DFT results

Formula & Symmetry & Theory & Result \\
\hline
Ba2MgH6 & P-3m1 & r²SCAN & isochoric heat capacity (50 K) 32.4 J/(mol K); isochoric heat capacity (100 K) 55.8 J/(mol K); isochoric heat capacity (200 K) 88.2 J/(mol K); isochoric heat capacity (298 K) 121.5 J/(mol K); isochoric heat capacity (600 K) 182.7 J/(mol K); isochoric heat capacity (1000 K) 207.0 J/(mol K) \\
MnO$_{6}$PdY$_{2}$ & P2$_{1}$/c & r2SCAN+U & isochoric heat capacity (50 K) 27 J/(mol K); isochoric heat capacity (100 K) 79 J/(mol K); isochoric heat capacity (200 K) 159 J/(mol K); isochoric heat capacity (298 K) 198 J/(mol K); isochoric heat capacity (600 K) 235 J/(mol K); isochoric heat capacity (1000 K) 244 J/(mol K) \\
Cs$_{2}$F$_{4}$Hg & I4/mmm & r²SCAN & vibrational entropy (50 K) 61.6 J/(mol K); vibrational entropy (100 K) 137.9 J/(mol K); vibrational entropy (200 K) 238.7 J/(mol K); vibrational entropy (298 K) 303.1 J/(mol K); vibrational entropy (600 K) 422.1 J/(mol K); vibrational entropy (1000 K) 510.3 J/(mol K) \\
AgMg$_{2}$Ni & Fm-3m & PBEsol+DMFT & electronic heat capacity coefficient γ 4.520 mJ/(mol K²) \\
SrMg2AgAu4 & R-3m & r²SCAN & energy above hull 99 meV/atom; cohesive energy 3.23 eV/atom; states at Fermi level 0.33 per eV per atom; unenhanced Sommerfeld coefficient 6.24 mJ/(mol K²); density 10.03 g/cm³; formation energy with spin-orbit coupling -0.503 eV/atom \\
Au$_{4}$GaSr & Cmcm & r²SCAN & energy above hull 93 meV/atom; cohesive energy 3.50 eV/atom; states at Fermi level 0.31 per eV per atom; unenhanced Sommerfeld coefficient 4.38 mJ/(mol K²); density 12.66 g/cm³; formation energy with spin-orbit coupling -0.436 eV/atom \\
InRhTi & P4/mmm & r²SCAN & energy above hull 77 meV/atom; cohesive energy 4.73 eV/atom; states at Fermi level 0.33 per eV per atom; unenhanced Sommerfeld coefficient 2.31 mJ/(mol K²); density 8.67 g/cm³ \\
Ag$_{2}$BaBi$_{2}$Ca & P-3m1 & r2SCAN+rVV10 & energy above hull 2 meV/atom; cohesive energy 3.36 eV/atom; states at Fermi level 0.016 per eV per atom; unenhanced Sommerfeld coefficient 0.24 mJ/(mol K²); density 7.68 g/cm³; formation energy with spin-orbit coupling -0.698 eV/atom \\
GdMn$_{2}$O$_{5}$Ra & P4/mmm & r2SCAN+U & energy above hull 0.0 meV/atom; states at Fermi level 0.09 per eV per atom; unenhanced Sommerfeld coefficient 1.80 mJ/(mol K²); density 7.81 g/cm³; formation energy with spin-orbit coupling -2.761 eV/atom \\
Al$_{2}$CFe$_{4}$Mn$_{2}$ & P4/mmm & r²SCAN & energy above hull 41 meV/atom; cohesive energy 4.57 eV/atom; states at Fermi level 0.66 per eV per atom; unenhanced Sommerfeld coefficient 14.13 mJ/(mol K²); density 6.18 g/cm³ \\
GeIn$_{2}$SiSr$_{3}$ & Imm2 & r²SCAN & energy above hull 53 meV/atom; cohesive energy 3.25 eV/atom; states at Fermi level 0.26 per eV per atom; unenhanced Sommerfeld coefficient 4.27 mJ/(mol K²); density 4.63 g/cm³ \\
AlIrO$_{3}$ & P6$_{3}$/mmc & PET-MAD, harmonic, at constant volume, on a structure that the potential relaxed and DFT didn't & harmonic heat capacity at 298 K by a learned potential 85.0 J/(mol K) \\